When a neutral S vacancy defect in rocksalt neptunium monosulfide (supercell size: 32 atoms) is calculated with PBEsol+D3(BJ)-ATM, the average DOS within approximately ±0.4 eV of the Fermi level is 2.858 states/eV per atom, the degree of spin polarisation around E_F is 75.99 %, the net spin magnetisation per cell is 61.81 μB and the maximum local spin moment is 3.334 μB.

We ran GGA-PBEsol on the neutral H interstitial in Ti6RuCu5 (Cm, #8) (supercell size: 36 atoms) and found that its average DOS within approximately ±0.4 eV of the Fermi level is 0.741 states/eV per atom.

We ran HSE12s on Cu substituting for Ir in D019 WIr3 (P63/mmc) (1 in 18) and found that its average DOS within approximately ±0.4 eV of the Fermi level is 0.448 states/eV per atom.

When Hf2Te (C2/m, #12) (+3% isotropic strain within the (001) plane) is calculated with GGA-PBEsol, the average DOS within approximately ±0.4 eV of the Fermi level is 0.746 states/eV per atom, the elastic strain energy is 19.43 meV atom⁻¹ and the mean in-plane normal stress in the tension-positive convention is 4.344 GPa.

We ran SCAN on Ga5AlN4As2 (P3m1, #156) (at the lattice parameters of Ga5AlN4P2) and found that its average DOS within approximately ±0.4 eV of the Fermi level is 0.089 states/eV per atom.

When LaPt2ZnSi (P4/nmm, #129) is calculated with SG4, the average DOS within approximately ±0.4 eV of the Fermi level is 0.689 states/eV per atom.

We ran r2SCAN+rVV10 on a neutral Co-on-Al antisite in Hf3RhCoCuAl3 (P-6, #174) (supercell size: 27 atoms) and found that its average DOS within approximately ±0.4 eV of the Fermi level is 0.431 states/eV per atom, its degree of spin polarisation around E_F is -0.44 % and its maximum local spin moment is 1.698 μB.

We ran r²SCAN on the neutral H interstitial in TiPd4Au3 (I4/mmm, #139) (supercell size: 32 atoms) and found that its average DOS within approximately ±0.4 eV of the Fermi level is 0.465 states/eV per atom.

When chromium monocarbide (Fm-3m, #225) is calculated with AM05, the average DOS within approximately ±0.4 eV of the Fermi level is 0.916 states/eV per atom, the degree of spin polarisation around E_F is 43.08 % and the maximum local spin moment is 1.184 μB.

When O substituting for N (site 1 of 7) in Zr3Ti3NbN7 (Cm) (1 in 21) is calculated with GGA-PBEsol, the average DOS within approximately ±0.4 eV of the Fermi level is 0.386 states/eV per atom.

When BaAu3Ga (I4mm, #107) is calculated with HSE, the average DOS within approximately ±0.4 eV of the Fermi level is 0.363 states/eV per atom.

We ran r2SCAN+SOC on neutral interstitial N in niobium nitride (P-62m, #189) (supercell size: 36 atoms) and found that its average DOS within approximately ±0.4 eV of the Fermi level is 0.098 states/eV per atom.

We ran HSE on MoPt2 (Cmcm, #63) and found that its average DOS within approximately ±0.4 eV of the Fermi level is 0.410 states/eV per atom.

We ran revTPSS on La2Ni2Sn2SiGe (Amm2, #38) (periodic 1/1 multilayer) and found that its average DOS within approximately ±0.4 eV of the Fermi level is 0.415 states/eV per atom.

When a neutral Eu vacancy in EuZn (P4/mmm) (32-atom cell) is calculated with r²SCAN, the average DOS within approximately ±0.4 eV of the Fermi level is 2.008 states/eV per atom, the degree of spin polarisation around E_F is 1.95 %, the net spin magnetisation per cell is 6.993 μB and the maximum local spin moment is 6.923 μB.

We ran rev-vdW-DF2 on LaScAl2 (Fm-3m) and found that its average DOS within approximately ±0.4 eV of the Fermi level is 0.507 states/eV per atom.